Calculated properties

When LiCrF3 (lithium chromium fluoride) in P213 is calculated with PBEsol (remark: another spin order may be lower), the net moment is 4.0 μB/formula unit.
When AgVS2O8 in C2/m is calculated with r²SCAN, the net moment is 2.00 μB/formula unit.
We ran r²SCAN on ZrCuGe in Pnma and found that its net moment is 0.00 μB/formula unit.
We ran r2SCAN+rVV10 on WTc2Si (tungsten technetium silicide) in Fm-3m and found that its net moment is 0.00 μB/formula unit.
When RbTbO2 (rubidium terbium oxide) in R-3m is calculated with r2SCAN+rVV10 (remark: 4f moments left out), the net moment is 0.00 μB/formula unit.
When nitinol (TiNi) in P-3 is calculated with r²SCAN (remark: the magnetic order is undecided), the net moment is 0.00 μB/formula unit.
We ran r²SCAN on ScMoN2 (scandium molybdenum nitride) in P-4m2 and found that its net moment is 0.00 μB/formula unit.
We ran r²SCAN on Hf2Ni3Si4 (hafnium nickel silicide) in Cmce and found that its net moment is 0.00 μB/formula unit.
We ran LDA on MnPt2Al in Cmmm (remark: not the ground state) and found that its net moment is 3.80 μB/formula unit.
When ε-Fe5Al8 is calculated with r²SCAN, the net moment is 0.00 μB/formula unit.
We ran r²SCAN on HfMoC2 in P4/mmm and found that its net moment is 0.00 μB/formula unit.
When LiI7O18 in P3 is calculated with r2SCAN+rVV10, the net moment is 0.00 μB/formula unit.